Simulation summary

## Sb4S3SeTe2, nanosheet, in-plane uniaxial ε = +1.2%, ⊥ shortest lattice translation
PET-MAD-S 1.6+D3(BJ) (machine-learned potential) results
energy difference ΔE with respect to the unstrained lattice: 0.300 meV atom⁻¹
uniaxial stress as force per unit width (positive for tension): 0.272 N/m

## tetragonal zinc difluoride, +3% (001) biaxial strain, out-of-plane dimension fixed
PBEsol+D3 results
energy difference ΔE with respect to the unstrained lattice: 13.86 meV atom⁻¹
mean in-plane stress σ_∥ (positive = tensile): 6.053 GPa